With PBEsol, we obtain for Be2HgZnSe4 (space group Cm) a volume of the conventional unit cell of 336.1 Å³ and a number of formula units Z of 2.
With r2SCAN, we obtain for PuOTe (space group P4/nmm) a volume of the conventional unit cell of 122.1 Å³ and a number of atoms in the cell of 6.
With SevenNet-l3i5 (machine-learned potential), we obtain for ZrCoCu2 (space group Fmmm) a volume of the unit cell (Z = 4) of 221.2 Å³ and a volume per atom of 13.82 Å³.
Calculations on YTh3 (space group Pm-3m) with r²SCAN+rVV10 yield a cell volume (4 atoms) of 126.8 Å³.
With r2SCAN, we obtain for MgCdAg2 (space group Fm-3m) a unit cell volume of 293.1 Å³ and a number of formula units Z of 4.
Calculations on VMoGeSi3 (space group Amm2) with PBEsol yield a unit cell volume of 160.1 Å³ and a number of atoms in the cell of 12.
Calculations on Al2BP3 (space group I-4m2) with PET-OMAD-S (machine-learned potential) yield a unit-cell volume (12 atoms) of 206.6 Å³ and a volume per atom of 17.21 Å³.
With SevenNet-l3i5 (machine-learned potential), we obtain for Ba2VO3H (space group Immm) a unit cell volume (Z = 2) of 223.6 Å³.
With r2SCAN, we obtain for Rh2NiSb (space group Pmmn) a volume of the unit cell (Z = 2) of 115.5 Å³.
Calculations on WPd3 (space group I4/mmm) with r2SCAN yield a unit cell volume of 118.1 Å³ and a number of atoms in the cell of 8.
Calculations on RhCo2 (space group P-6m2) with MACE-MPA-0 (machine-learned potential) yield a volume of the conventional unit cell (Z = 4) of 147.9 Å³.
With PBEsol, we obtain for CoTe (space group P63/mmc) a volume of the unit cell (Z = 2) of 66.83 Å³ and a volume per atom of 16.71 Å³.
Calculations on Cu4Mg8Al3SiSe16 (space group Cmm2) with r²SCANh yield a cell volume V of 3062 Å³ and a number of formula units Z of 4.
With r2SCAN, we obtain for MgAu2Ga3 (space group Immm) a unit-cell volume (Z = 4) of 436.3 Å³ and a volume per atom of 18.18 Å³.
Calculations on ScCoIr2B2 (space group Cccm) with HSE03 yield a unit cell volume (Z = 4) of 286.2 Å³.
With r2SCAN, we obtain for Tl2MnCl2Br4 (space group I4/mmm) a cell volume (Z = 2) of 516.3 Å³ and a volume per atom of 28.68 Å³.
Calculations on Zn16Si7CO32 (space group Cm) with r²SCANh yield a unit-cell volume of 1356 Å³ and a number of atoms in the cell of 112.
With r2SCAN, we obtain for CrFe4Ga (space group Imma) a unit cell volume of 295.4 Å³ and a number of formula units Z of 4.
Calculations on Cs3MgInSn3 (space group P21/m) with r²SCANh yield a unit cell volume of 745.3 Å³ and a number of atoms in the cell of 16.
With r2SCAN, we obtain for Y5Ge2O12 (space group C2/m) a unit-cell volume of 482.6 Å³, a number of formula units Z of 2 and a volume per atom of 12.70 Å³.
Calculations on Sc2Rh4Ir2C (space group I4/mmm) with r2SCAN yield a unit cell volume (Z = 2) of 251.5 Å³.
Calculations on Cu2SiS2Te (space group Imm2) with SevenNet-0 (machine-learned potential) yield a unit cell volume (12 atoms) of 248.6 Å³.
Calculations on BaBi2O6 (space group P-31m) with PET-OMat-S (machine-learned potential) yield a unit cell volume (Z = 1) of 165.0 Å³ and a volume per atom of 18.33 Å³.
With HSE12s, we obtain for Cu2SnTe3 (space group Imm2) a unit cell volume (12 atoms) of 350.5 Å³.
Calculations on Ba5Bi2OSe (space group P4/mmm) with r²SCAN+rVV10 yield a unit cell volume of 337.3 Å³ and a number of atoms in the cell of 9.
Calculations on NbB2 (space group I41/amd) with LAK yield a volume of the unit cell of 112.6 Å³ and a number of formula units Z of 4.
Calculations on IrCoAl2 (space group I4/mmm) with PET-OMat-S (machine-learned potential) yield a unit-cell volume of 204.6 Å³ and a number of formula units Z of 4.
With HSE06, we obtain for Ba2AlGa3O8 (space group P1) a volume of the unit cell of 219.7 Å³ and a number of formula units Z of 1.
Calculations on WIr (space group P4/nmm) with PET-OMAD-S (machine-learned potential) yield a cell volume (Z = 4) of 119.3 Å³.
With PBE, we obtain for V2Ni2Al (space group I4/mmm) a unit cell volume of 126.1 Å³ and a number of atoms in the cell of 10.
With r2SCAN, we obtain for sodium tetrahydroxocuprate (Na2Cu(OH)4) (space group Pna21) a volume of the unit cell of 396.4 Å³ and a number of atoms in the cell of 44.
Calculations on LaBiFe2O6 (space group Cm) with r2SCAN yield a cell volume V (Z = 2) of 247.2 Å³ and a volume per atom of 12.36 Å³.